Calculations on an interstitial hydrogen atom (H(i)) in barium niobium oxide (Ba2Nb2O7) in Cmc21, no. 36 with DD-RSH-CAM yield a transition level above valence band (+1/0) of 4.29 eV, a transition level below conduction band (+1/0) of 1.16 eV, a transition level above valence band (0/-1) of 4.80 eV and a transition level below conduction band (0/-1) of 0.65 eV.
With r²SCAN with HSE06 band edges, we obtain for Mg on Cu's site in Cu2CdGeSe2S2 in Fmm2 a transition level above valence band (+1/0) of 1.21 eV and a transition level below conduction band (+1/0) of 0.01 eV.
Calculations on an interstitial hydrogen atom (H(i)) in silver bismuth sulphide in R-3m, no. 166 with DD-RSH-CAM yield a transition level above valence band (+1/0) of 1.03 eV and a transition level below conduction band (+1/0) of 0.00 eV.
With r²SCAN with HSE06 band edges, we obtain for N on Ge's site in Ca3Ge4 in P63/m (site 12i at 0.09 0.35 0.1) (remark: further charges may be stable) a transition level above valence band (+1/-1) of 0.61 eV and a transition level below conduction band (+1/-1) of 0.09 eV.
With r²SCAN with HSE06 band edges, we obtain for K on Ba's site in BaSb2O6 in P-31m (remark: further charges may be stable) a transition level above valence band (0/-1) of 1.27 eV and a transition level below conduction band (0/-1) of 3.56 eV.
Calculations on Cl on O's site in CsCdP3O9 in Pnma (site 4c at 0.36 0.25 0.57) with r²SCAN with HSE06 band edges yield a transition level above valence band (+1/-1) of 3.62 eV and a transition level below conduction band (+1/-1) of 2.80 eV.
With r²SCAN with HSE06 band edges, we obtain for the carbon self-interstitial (C(i)) in antifluorite diberyllium carbide a transition level above valence band (0/-1) of 1.66 eV and a transition level below conduction band (0/-1) of 0.25 eV.
With r²SCAN, we obtain for the hydrogen-fluorine pair (H(i)–F(O)) in zirconium(IV) silicate in I41/amd, no. 141 a transition level above valence band (+2/0) of 3.07 eV, a transition level above valence band (0/-1) of 5.18 eV and a transition level above valence band (-1/-2) of 5.33 eV.